r2SCAN+rVV10 gives Bi₂Rb₂CsBr₉ (P-3m1) a mn* parallel to the (001) plane of 0.34 m_0 and a conduction-band effective mass along c of 0.63 m_0.

r2SCAN+rVV10 gives Nb₂CS₂ (R-3m) a vibrational free energy at 50 K of 56 meV/atom, a vibrational free energy at 100 K of 55 meV/atom, a vibrational free energy at 200 K of 45 meV/atom, a vibrational free energy at 298 K of 27 meV/atom, a vibrational free energy at 600 K of -67 meV/atom and a vibrational free energy at 1000 K of -248 meV/atom.

r²SCAN predicts that Y2CoZn16 (R3m) (remark: metallic, and in good metals electrons carry most of the heat) has a Pugh ratio (K/G) of 1.72, a longitudinal wave velocity of 4.83 km s⁻¹, a transverse elastic wave velocity vt of 2.76 km s⁻¹, a mean sound speed of 3.07 km s⁻¹, a Debye temperature θD of 368 K and a κph,min of 0.93 W/(m K).

r2SCAN+rVV10 gives Ga₂AgRbCl₈ (P-3) an effective mass of electrons of 0.48 m_0.

HSE predicts that H on N's site in amorphous Si4O5N2 (remark: this method missed its lab check in oxides; a learned potential made the glass; HSE06 spreads holes too much in silica; often inside a band) has a spread (1σ) across sites of the vertical defect level above Ev for charge +1 to +2 of 0.36 eV.

r²SCAN gives LaYRhIr (F-43m) a La 5d projected DOS at the Fermi level (states/eV per La atom) of 0.20, a La 4f projected DOS at the Fermi level (states/eV per La atom) of 0.025, an Y 4d projected DOS at the Fermi level (states/eV per Y atom) of 0.19, a Rh 4d projected DOS at the Fermi level (states/eV per Rh atom) of 0.64 and an Ir 5d projected DOS at the Fermi level (states/eV per Ir atom) of 0.39.

r²SCAN predicts that ordered CuIn₀.₅Ga₁.₅ (P-4m2) has a L* value of 88, a CIELAB a* of -3, a b* (CIELAB color) of -6 and a C* (CIELAB color) of 7.

r²SCAN gives ordered AgCd₀.₅Zn₁.₅GaS₄ (P1) an energy above hull (E_hull) of 8 meV/atom, a cohesive energy (E_coh) of 3.31 eV atom⁻¹ and a theoretical density of 4.50 g/cm3.

r2SCAN with HSE06 band edges gives interstitial Li in IrF3 (R-3c) (remark: further charges may be stable) a zero-phonon energy for hole capture at a centre of charge 0 of 2.14 eV, a Franck–Condon relaxation energy on hole trapping by the 0 charge state of 0.51 eV, a mean phonon energy ħω for hole capture at q = 0 of 43 meV, a lower bound on the HR factor for hole capture at charge 0 of 12.0, a classical hole capture barrier (q = 0) of 1.28 eV and a PL peak position for radiative hole capture by the 0 charge state of 1.62 eV.

r2SCAN+D3(BJ) gives a 2D slab of Nb₂ZrTe₆ (C2/m) (1L nanosheet) (remark: doubtful: the reference from which the result counts may be unsound) a cleaving energy of 0.4 J/m².

r²SCAN gives TiFeNi6 (P4/mmm) a N(EF) of 0.59 per eV per atom.

AMSET without the carriers' screening of phonons (r2SCAN's bands fitted to HSE06's, with spin-orbit coupling) gives Bi₂OSe₂ (P4/nmm) a POP share of the total hole scattering rate at room temperature (pure crystal) of 95 %, an AMSET p-type PF_best/PF_worst at room temperature and the optimal doping for the best axis of 1000, a maximum p-type power factor along the best axis at room temperature from AMSET of 22.3 μW/(cm K²), a σ (p = 10¹⁹ cm⁻³, 300 K, AMSET) of 196 S/cm and a hole drift mobility μ computed using AMSET at a carrier density of 10¹⁹ cm⁻³ and 300 K of 122 cm²/Vs.

r²SCAN gives Rh₆Mn₄O₁₉ (P-1) a bulk elastic modulus of 231 GPa.

r2SCAN+rVV10 gives EuSr₂I₆ (C2/m) an E_exfol of 9.5 meV Å⁻², a per-atom exfoliation energy of 61 meV/atom and a monolayer ionization energy of 4.27 eV.

vdW-DF3-opt1 gives Ge₂CdBi₂ (I4/mmm) a calculated energy gap of 0.0 eV.

rigid-ion Morse (force field) predicts that ordered Ba₂Si₀.₅Ge₀.₅O₄ (Pmn2₁) (at p = 16 GPa) has a minimum optical phonon frequency ω_min at the Γ point (imaginary modes negative) of -69.21 1/cm.

BEEF-vdW predicts that ordered VI₀.₇₅Br₁.₂₅ (Cm) (remark: not the ground state) has a ΔHf of -0.9 eV atom⁻¹.

r2SCAN+rVV10 gives Ba2La4Sb3O2 (I4/mmm) a magnitude of the La quadrupole coupling constant of 57.5 MHz, a highest ν_NQR(La) of 12.2 MHz, an electric field gradient Vzz at O of 0.48 ×10²¹ V/m², an asymmetry parameter η of the O EFG tensor of 0.00, a magnitude of the O quadrupole coupling constant of 0.298 MHz and a highest ν_NQR(O) of 0.089 MHz.

r²SCAN predicts that Ga₃NiMg₃Ge₂ (P-62m) has a Ni 3d electron count per atom (filled states) of 8.9, an EF-referenced center of mass of the occupied Ni 3d partial DOS of -2.20 eV, a Ga 4s electron count per atom (filled states) of 1.2, an EF-referenced center of mass of the occupied Ga 4s partial DOS of -6.72 eV, a Ga 4p electron count per atom (filled states) of 2.5 and an EF-referenced center of mass of the occupied Ga 4p partial DOS of -4.05 eV.

r2SCAN+U gives Fe₄Li₈O₁₁ (P1) a TN of 69 K, a TMF of 172 K, a Curie-Weiss temperature θCW of -25 K, a spin-wave bandwidth of 28 meV, a speed of the fastest magnons of 3.7 km s⁻¹ and a lowest spin-wave speed c_min of 1.2 km s⁻¹.

r²SCAN gives HfZrPtCu (Amm2) an Im ε_inter at ħω = 3 eV of 11 and an Im ε_inter at ħω = 5 eV of 9.3.

EAM (force field) predicts that AlAuCo (F-43m) (remark: not the ground state) has an atomic volume of 17 Å^3/atom.

r²SCAN predicts that CaFe4Al8 (I4/mmm) has an average on-site force constant of Ca of 113 N/m, an average on-site force constant of Fe of 160 N/m and an average on-site force constant of Al of 123 N/m.

r2SCAN+rVV10 predicts that the iridium oxide (110) (P4₂/mnm)/aluminum nitride (10-10) (P6₃mc) interface (remark: this method failed a lab check: work of separation) has a work of separation W_sep of 2.17 J/m².